First-principles data

r2SCAN, intrinsic part, bands filled at 300 K gives SrHg$_3$ (P6$_3$/mmc, No. 194) a SHC for spin along the spin-current direction (r2SCAN) of 82 ħ/e S/cm and a spin Hall conductivity σ$_{SH}$ from the r2SCAN meta-GGA of 563 ħ/e S/cm.
r2SCAN, intrinsic part, bands filled at 300 K gives Sr$_2$CuO$_4$ (I4/mmm, No. 139) a SHC for spin along the spin-current direction (r2SCAN) of 12 ħ/e S/cm and a spin Hall conductivity σ$_{SH}$ from the r2SCAN meta-GGA of 9 ħ/e S/cm.